Computed values

With PBEsol, we obtain for CdS (R3m, rhombohedral) (+2.25% biaxial strain parallel to (0001)) a lowest q = 0 optical phonon frequency ν$_{opt}$ (minus sign if imaginary) of 30.73 cm-1.
With r2SCAN, we obtain for the (1 1 2) scheelite-type BiLiF$_{4}$ surface (terminated by F over 2 F, from the bulk band edges) a VBM depth below vacuum of 7.86 eV.
With r2SCAN, we obtain for Pb$_{3}$FeMn$_{2}$ (Cmmm, orthorhombic) a calculated band gap of 0.00 eV.
Calculations on ZnAl2GeN4 (I-42m) with r2SCAN yield a highest LO frequency of the IR-active modes of 858 cm-1.
Calculations on MoAgTlCl$_{6}$ (P2$_{1}$, monoclinic) with r2SCAN+U+rVV10 yield an Ag magnetic moment of -0.29 Bohr magnetons and a Mo magnetic moment of 1.97 Bohr magnetons.
With r2SCAN+rVV10, we obtain for KLaSnSe4 (P21) an average Bader volume per K atom of 22.4 Å³, an average Bader volume per La atom of 22.4 Å³, an average Bader volume per Sn atom of 19.8 Å³ and an average Bader volume per Se atom of 38.4 Å³.
Calculations on Co on Mg's site in MgZn7O8 (Cm) (in the growth that favours it most) with r2SCAN with HSE06 band edges yield an E$_{form}$ (E$_{F}$ at midgap) of 0.03 eV.
Calculations on the (010) surface of In2Ga3P3S3 (Pmm2) with r2SCAN yield a VBM depth below vacuum of 6.08 eV.